Calculated properties

Calculations on Y2S3 (Pnma) with r2SCAN yield a static dielectric constant ε_0 of 17.2.
Calculations on Hf2SiGeO8 (I-4m2) with r2SCAN yield a static dielectric constant ε_0 of 13.0.
Calculations on Rb2SiS3 (C2/m) with r²SCAN and r²SCAN+rVV10 yield a static dielectric constant ε_0 of 6.5.
Calculations on RhKSe2 (R-3m) with PBEsol (remark: doubtful) yield a static dielectric constant ε_0 of 14.7.
Calculations on NbZnLaBaO6 (P1) with PBEsol yield a static dielectric constant ε_0 of 36.8.
Calculations on GaAlCu2O4 (P-6m2) (superlattice with 2/2 periodicity) with PBEsol yield a static dielectric constant ε_0 of 10.0.
Calculations on ScAcSeO6 (P312) (at the lattice parameters of AcScTeO6) with r2SCAN yield a static dielectric constant ε_0 of 17.6.
With r2SCAN, we obtain for Na12Sr2CaC9N18 (P-3m1) a static dielectric constant ε_0 of 8.0.
With r²SCAN and HSE06, we obtain for RuSrTeO6 (P312) a static dielectric constant ε_0 of 10.1.
With PBEsol, we obtain for Pd2Rb3KH4 (Amm2) (remark: doubtful) a static dielectric constant ε_0 of 10.2.
As measured, CuBr (sphalerite, F-43m) has a static permittivity of 7.9. With r²SCAN and r²SCAN+rVV10, we obtain for CuBr-IV (P4/nmm) a static dielectric constant ε_0 of 9.4.
Calculations on Al3In2As3P2 (R3m) (biaxial ε_∥ = +1%, (0001) plane) with PBEsol (remark: doubtful) yield a static dielectric constant ε_0 of 12.8.
With PBEsol, we obtain for PdCaF6 (Fm-3m) (biaxial ε_∥ = +1%, (111) plane) a static dielectric constant ε_0 of 4.9.
Calculations on GaCu2BTe4 (I-4) (ε = +1% along [100], all other strain components zero) with r2SCAN (remark: doubtful) yield a static dielectric constant ε_0 of 12.7.
With PBEsol, we obtain for Li2CdSnS4 (I-42m) (-1.5% biaxial strain in the (001) plane) a static dielectric constant ε_0 of 8.2.
With r2SCAN, we obtain for CdHgC4N4S4 (I-4) (uniaxially strained by -3% along [100]) a static dielectric constant ε_0 of 6.6.
Calculations on Pt2Na2P2S7O (Cm) with r2SCAN yield a static dielectric constant ε_0 of 8.9.
With r²SCAN and PBEsol+U, we obtain for CrLiS2 (P-3m1) a static dielectric constant ε_0 of 14.3.
Calculations on Sr2SiO4 (Fddd) with r2SCAN yield a static dielectric constant ε_0 of 8.2.
With r²SCAN and r²SCAN+rVV10, we obtain for NbAgRb2Se4 (Fddd) a static dielectric constant ε_0 of 7.1.
With HSE06, we obtain for WYN3 (C2/c) a static dielectric constant ε_0 of 14.3.
With r²SCAN+U and HSE06, we obtain for FeVO4 (Cmcm) a static dielectric constant ε_0 of 14.5.
With r2SCAN, we obtain for TiAuAgCs2S4 (C222) (at a pressure of 0.5 GPa) a static dielectric constant ε_0 of 8.7.
With r2SCAN, we obtain for ZrHf2O6 (Pca2_1) a static dielectric constant ε_0 of 23.0.
With PBEsol, we obtain for La6N2O2Se3S (Cm) a static dielectric constant ε_0 of 20.2.
Calculations on tetragonal Y2Ge2O7 with r2SCAN yield a static dielectric constant ε_0 of 10.8.
With r2SCAN, we obtain for ekanite (ThCa2Si8O20) a static dielectric constant ε_0 of 6.8.
With r2SCAN, we obtain for ordered Al0.25Ga0.75P (Amm2) a static dielectric constant ε_0 of 10.5.
Calculations on AgCs3O (P6_3/mmc) with PBEsol yield a static dielectric constant ε_0 of 11.5.
Measurements on unstrained AlP (zincblende, F-43m) find a static permittivity of 9.8 (298 K). With PBEsol, we obtain for B3 AlP (under +1.5% shear between [110] and [001]) a static dielectric constant ε_0 of 10.5.
Calculations on Cr2SiO4 (Fddd) with r²SCAN+U and HSE06 yield a static dielectric constant ε_0 of 10.9.
Calculations on ZnSrBaP2 (Cmc2_1) with r²SCAN and r²SCAN+rVV10 yield a static dielectric constant ε_0 of 17.3.